Computed values

Crystal	Space group	Method	Result
Zr3Ag5	P4/mmm	DFT (r2SCAN)	interband ε2 (3 eV) 9.6; interband ε2 (5 eV) 5.9
ordered In<sub>0.75</sub>Ga<sub>0.25</sub>	No. 44	DFT (r2SCAN)	interband ε2 (0.5 eV) 160; interband ε2 (0.75 eV) 144; interband ε2 (1 eV) 80; interband ε2 (1.25 eV) 51; interband ε2 (1.5 eV) 31; interband ε2 (2 eV) 12